Computed values

Q: What does optB86b-vdW give for Ni2In-type MnNiGe (remark: other calculations of this phase find no net moment)?
A: The net moment per formula unit is 2.76 μB.

Task: estimate the r²SCAN+U result for Ru₂VO₅ in C2/c, no. 15.
Answer: net moment per formula unit 1.00 μB

Q: What does HSEsol give for YTiTa₂O₈ in P2, no. 3 (remark: another spin order may be lower)?
A: The net moment per formula unit is 1.00 μB.

Q: What does PBEsol give for MnFePtNi in R3m, no. 160 (remark: not the ground state)?
A: The net moment per formula unit is 6.91 μB.

Q: What does r²SCAN+U give for Tl2VO3 in Pm (remark: the magnetic order is undecided)?
A: The net moment per formula unit is 1.00 μB.

Task: estimate the r2SCAN result for Sr₁₂Lu₂₃SbO₄₈ in Cm, no. 8.
Answer: net moment per formula unit 0.00 μB

Q: What does HSE06 give for MgFeGaO₄ in Imma, no. 74?
A: The net moment per formula unit is 5.00 μB.

Task: estimate the r2SCAN result for Fe₉Si in P6₃/mmc, no. 194.
Answer: net moment per formula unit 22.79 μB

Task: estimate the PBEsol result for Pd₂BeB in Amm2, no. 38.
Answer: net moment per formula unit 0.00 μB

Q: What does PBEsol give for CaRh₂As₂ in I4/mmm, no. 139?
A: The net moment per formula unit is 0.00 μB.

Task: estimate the r2SCAN result for Ti2Sn3 in Cmce.
Answer: net moment per formula unit 0.00 μB

Task: estimate the r²SCAN+U+rVV10 result for VO(SO4)·6H2O in P-1.
Answer: net moment per formula unit 1.0 μB

Task: estimate the r²SCAN+rVV10 result for Gd₂YO₃BrF₂ in P3̄m1, no. 164.
Answer: net moment per formula unit 0.00 μB

Task: estimate the r2SCAN result for ScZr₂Sn in P4/mmm, no. 123 (remark: the magnetic order is undecided).
Answer: net moment per formula unit 0.00 μB

Q: What does r2SCAN give for Ce₄MgRh₆Ge₆ in Im3̄m, no. 229 (remark: the magnetic order is undecided)?
A: The net moment per formula unit is 3.21 μB.

Task: estimate the r2SCAN result for Na₂Mn₂S₃ in C2/c, no. 15.
Answer: net moment per formula unit 0.00 μB

Task: estimate the HSE06+D3(BJ) result for TaWV₂S₈ in P3m1, no. 156 (remark: another spin order may be lower).
Answer: net moment per formula unit 2.81 μB

Task: estimate the r2SCAN result for Sc₃OsC₄ in Immm, no. 71.
Answer: net moment per formula unit 0.00 μB

Q: What does r2SCAN give for LiEuPSe4 in Ama2 (remark: in its own antiferromagnetic order)?
A: The net moment per formula unit is 0.00 μB.

Q: What does r2SCAN give for copper manganese arsenide (MnCuAs) in Pnma, no. 62?
A: The net moment per formula unit is 0.00 μB.

Q: What does PBEsol give for CaV₂Se₄ in C2/m, no. 12 (remark: another spin order may be lower)?
A: The net moment per formula unit is 4.00 μB.

Task: estimate the revPBE result for CaCo₂P₂ in I4/mmm, no. 139.
Answer: net moment per formula unit 1.10 μB

Task: estimate the r2SCAN result for Hf₂Nb₇B₂C₉ in Cmmm, no. 65.
Answer: net moment per formula unit 0.00 μB

Task: estimate the PBEsol result for InZr3Se4 in Pm-3m.
Answer: net moment per formula unit 0.00 μB